Task: estimate the PBEsol result for trigonal lithium iron oxide (Li2FeO2) [#164].
Answer: cell volume 42.64 Å³, number of atoms in the cell 5 and volume per atom 8.527 Å³